Computed values

When LaAgC (space group C2/m) is calculated with r2SCAN, the volume of the unit cell is 250.2 Å³ and the number of formula units Z is 4.

We ran PBEsol on HgSnS2 (space group #156) and found that its volume of the unit cell (4 atoms) is 105.4 Å³.

When ScSbSe3 (space group Cm) is calculated with r²SCAN+D3(BJ), the volume of the unit cell is 253.6 Å³ and the number of formula units Z is 2.

When t-hafnium dioxide is calculated with AM05, the volume of the unit cell (Z = 2) is 65.68 Å³.

When Cr4C3N (space group #221) is calculated with PBEsol (remark: not the ground state), the volume of the unit cell (Z = 1) is 66.37 Å³.

We ran LDA on AlGa2As3 (space group #156) and found that its volume of the unit cell is 133.5 Å³, its number of atoms in the cell is 6 and its volume per atom is 22.25 Å³.

When Zn3AsTe2 (space group #36) is calculated with r²SCAN+rVV10, the volume of the unit cell (Z = 4) is 617.3 Å³ and the volume per atom is 25.72 Å³.

When Br (elemental bromine) (space group #14) is calculated with rev-vdW-DF2, the volume of the unit cell (4 atoms) is 125.1 Å³ and the volume per atom is 31.28 Å³.